Calculated properties

K2LiInBr2Cl4 in P1
functional: r2SCAN
crystal density: 2.532 g/cm³
mean nearest-neighbour (NN) spacing: 2.660 angstrom
lattice parameter along the a axis: 6.961 angstrom
unit-cell parameter b: 7.069 angstrom
length of lattice vector c: 8.550 angstrom
mean distance between the potassium site and the 6 closest atoms: 3.161 angstrom

Ga(010)/ZrSi(210) interface
functional: r2SCAN+rVV10
work of separation (WoS): 1.94 J m⁻²
work of adhesion (capped at twice the metal surface energy): 1.94 J m⁻²
interlayer distance at the interface: 1.88 angstrom

Y<sub>2</sub>H<sub>4</sub>Se in R-3m
functional: r2SCAN
electron effective mass for density of states calculations: 1.9 m0
effective density of states at the conduction band edge at 300 K: 6.8e+19 per cm³
CB1–CB2 separation: 0.96 eV
hole eff. mass: 0.17 m0
hole density-of-states effective mass: 0.27 m0
valence band effective density of states N<sub>v</sub> at 300 K: 3.4e+18 per cm³

IrTe<sub>2</sub>/1L-MoSi<sub>2</sub>N<sub>4</sub>
functional: r2SCAN+rVV10 with HSE06 band edges
remark: this method failed a lab check: a barrier's change between two contacts, against spectra
φ<sub>Bn</sub>: 1.359 eV
φ<sub>Bp</sub>: 1.018 eV

YIrAl<sub>4</sub>Ge<sub>2</sub> in R-3m
functional: r2SCAN
density of states at the Fermi level: 0.24 per eV per atom

TiAg<sub>3</sub>Zn<sub>12</sub> in P4/mmm
functional: r2SCAN
volume-normalized absorption cross section of a small nanosphere in water (400–700 nm): 11 μm²/μm³
volume-normalized absorption cross section of a small nanosphere in water (700–1350 nm): 2.8 μm²/μm³

Rb<sub>2</sub>CaSn<sub>2</sub>Se<sub>4</sub> in C2/m
functional: r2SCAN+rVV10 shifted to the HSE06 gap
refractive index at 589 nm at 28° to the c axis: 2.52
refractive index at 589 nm in a direction 56° from the a axis: 2.63
n<sub>b</sub>(589 nm): 5.44

In3AlP4 in P-43m, temperature: 900, bands: hse06, doping: 19
functional: Boltzmann transport with scattering in proportion to the density of states (r2SCAN's bands fitted to HSE06's, with spin-orbit coupling)
Seebeck coefficient at 900 K and an electron concentration of 10¹⁹ cm⁻³ (scattering rate proportional to the DOS): -150 μV/K
Seebeck coefficient at 900 K and a hole concentration of 10¹⁹ cm⁻³ (scattering rate proportional to the DOS): 455 μV/K

Yb2CuOsO6 in C2/m
functional: r2SCAN
net magnetic moment μ: 0.0 Bohr magnetons per atom

wolframite-type ScNbO<sub>4</sub> in P2/c, substitutional F impurity at the O site, on the 4g position, fractional coordinates 0.28, 0.39, 0.06
functional: r2SCAN with HSE06 band edges
remark: further charges may be stable
full width at half maximum of the emission band at 300 K for hole capture at charge 0: 0.67 eV

BaCo4B4 in P42/n
functional: r2SCAN
bulk elastic modulus: 180 GPa

KTP-type RbTiO(PO<sub>4</sub>), substitutional Ba impurity at the Rb site, Wyckoff site 4a, x = 0.12, y = 0.78, z = 0.25
functional: r2SCAN with HSE06 band edges
remark: further charges may be stable
ε(+/0) − E<sub>v</sub>: 3.73 eV
E<sub>c</sub> − ε(+/0): 1.06 eV